Calculated properties

compound	method	energy per unit interface area [J m⁻²]
YIr deposited on Si (111)	r²SCAN	-0.52
LaGe deposited on 3C-SiC (110)	r²SCAN	1.88
TiRu deposited on c-BN (110)	r²SCAN	3.05
RhSi deposited on 3C-SiC (100)	r²SCAN	2.19
Ti5Si3 deposited on ZnS (110)	r²SCAN	0.107
Sr on InGaP2(001)	r²SCAN	-2.75
HfW2 deposited on ZnO (0001)	r²SCAN	-4.24
YPd3 deposited on 4H-SiC (0001)	r²SCAN	1.23